At the r2SCAN+rVV10 level, Rb2SnTe4 (C2/m) shows a formation energy per atom of -0.67 eV/atom.
At the PBEsol+SOC level, Co6PdGe4 (P3m1) shows a magnetic moment per atom of 0.29 μB/atom.
At the r2SCAN+U level, monoclinic ReCrRbO6 (C2) shows an abs(m_spin) on Cr (SOC) of 1.69 μ_B and a net spin magnetisation including spin-orbit coupling of 2.00 μB per formula unit.
According to PBEsol+SOC, monoclinic CoBa3O6 (C2/m) (fixed Ba3IrO6 cell) has a magnetic moment per atom of 0.30 μB/atom.
At the r2SCAN+rVV10 level, Pm-3m RuAl(110) on P42/mnm MoO2(101), fit 2 shows an ideal work of separation of 2.83 J/m^2 and a shortest interfacial contact distance of 1.90 angstrom.
At the r2SCAN+SOC level, electrons in SrSbSe2F (P4/nmm) (remark: The undoped crystal's own electrons and holes change the coefficient by 10 μV/K or more up to 10¹⁹ per cm³ at 300 K, up to 10²⁰ at 600 K and up to 10²⁰ at 900 K, and the second set's often at heavier doping and lower temperature too. Those values, of which some even have their sign reversed, hang on the gap, and on giving electrons and holes the same relaxation time. r2SCAN usually makes a gap too narrow. HSE06 gives these bands a gap of 0.06 eV) shows a peak thermoelectric power factor per relaxation time at room temperature for a thermopower magnitude of 100 μV/K or more of 6.0 ×10¹⁰ W/(m K² s) and a peak thermoelectric power factor per relaxation time at 600 K for a thermopower magnitude of 100 μV/K or more of 120 ×10¹⁰ W/(m K² s).
According to r2SCAN+rVV10 shifted to the HSE06 gap, monoclinic PbS2C2N2 (C2/c) has a static refractive index n(0) of 2.32, an optical permittivity ε_opt of 5.39, a refractive index at 589 nm of 2.46, a long-wavelength refractive-index anisotropy of 0.640, a birefringence Δn at 589 nm of 0.752 and an Abbe number of 12.
According to r2SCAN, tetragonal Rh4NiSr2Sb3 (P-4m2) has a closest Ni–Rh contact distance of 2.56 angstrom, a closest Rh–Sb contact distance of 2.56 angstrom and a closest Sr–Rh contact distance of 3.36 angstrom.
According to r2SCAN, monoclinic Zn4Ag2Sr3 (C2/m) has a free-carrier plasma frequency of 4.65 eV, an RMS Fermi velocity of 5.71 ×10⁵ m/s, a ρλ of 14.5 ×10⁻¹⁶ Ω m², a plasma frequency along the direction where it is lowest of 3.81 eV, a largest principal value of ωp of 5.22 eV and a best-axis ρλ of 11.4 ×10⁻¹⁶ Ω m².
According to HSE06, a missing Cu atom in hexagonal CuLa3GeS7 (P63) has a transition level (1-/1+) above Ev of 0.37 eV and a transition level (1-/1+) below Ec of 2.33 eV.
At the r2SCAN+rVV10 with HSE06 band edges level, a missing S atom in trigonal Bi2Ge2S5 (P-3m1) (Wyckoff 1a (0, 0, 0), at the chemical potential limit that most favors the defect) (remark: further charges may be stable; By its imaginary polar vibration the perfect crystal would distort at 0 K, and these numbers are for the undistorted form) shows a midgap formation energy of -0.58 eV.
At the r2SCAN+rVV10 level, a TiIr3(100)/Cu2CdSiTe4(001) junction shows a shortest interfacial contact distance of 2.57 angstrom and an interfacial dipole of 0.16 eV.
According to r2SCAN+rVV10, a Mo(111)/WO3(001) junction (remark: this method failed a lab check: work of separation) has an ideal work of separation of 2.00 J/m^2.
At the r2SCAN level, orthorhombic RaSO4 (Pnma) shows an electron occupation of the 3p subshell per sulfur atom of 1.2, a sulfur 3p band centre (filled states only, valence band top at zero) of -5.62 eV, an electron occupation of the 2p subshell per oxygen atom of 5.0 and an oxygen 2p band centre (filled states only, valence band top at zero) of -2.44 eV.
According to HSE06, hexagonal Sc3C2Br (P63/mmc) has a theoretical energy band gap of 1.30 eV.
At the PBEsol+SOC level, hexagonal Cu4Hf3Si2 (P-62m) shows a plasma frequency ωp of 2.3 eV, a Fermi-surface rms of the electron group velocity of 0.27 ×10⁶ m/s, a D(EF) including both spins of 0.41 per eV per atom, a total e–ph coupling constant of 0.29, an electron–phonon transport coupling constant λtr of 0.31 and a phonon energy at 50% of the integrated transport EPC strength λtr of 16 meV.
According to r2SCAN, monoclinic ZrPbTl2S4 (C2/c) has a bulk modulus B0 of 44 GPa.
According to HSE06, diffusion of interstitial Fe in hexagonal La2O3 (+1 charge state, unpaired electrons: 3) has a migration barrier in the (0 0 1) plane of 0.77 eV.
According to r2SCAN+rVV10, Ni(ClO4)2 (R-3) has an electron occupation of the 3d subshell per nickel atom of 8.2, a nickel 3d band centre (filled states only, valence band top at zero) of -1.40 eV, an electron occupation of the 3p subshell per chlorine atom of 1.4, a chlorine 3p band centre (filled states only, valence band top at zero) of -8.03 eV, an electron occupation of the 2p subshell per oxygen atom of 4.7 and an oxygen 2p band centre (filled states only, valence band top at zero) of -3.54 eV.
At the r2SCAN level, tetragonal VScP (P4/nmm) shows a mean atomic volume of 15.3 Å³ per atom.
According to r2SCAN, Zr3Ru3Ge2Si (P-62m) has an unscreened Drude plasma energy of 3.92 eV, a minimum unscreened plasma energy over polarizations of 1.87 eV, a lowest plasmon energy ħω_pl of 19.60 eV, a solar absorptance of an opaque sample of 45 %, a luminous transmittance T_lum for a 10 nm thin film of 18 % and a bandwidth of hyperbolic dispersion of 0.81 eV.
At the PBEsol level, trigonal LaCaNaCl6 (P3) (remark: doubtful) shows a directional harmonic mean hole mass ⟨1/mh*⟩⁻¹ of 1.060 mₑ.
According to r2SCAN, tetragonal AlPd15Hf4 (P4/mmm) has a real relative permittivity (n² − k²) at 633 nm of 25 and an imaginary relative permittivity (2nk) at 633 nm of 33.
According to r2SCAN+rVV10, SrZnAsI (R-3m) has an electron occupation of the 5p subshell per iodine atom of 5.6 and an iodine 5p band centre (filled states only, valence band top at zero) of -2.31 eV.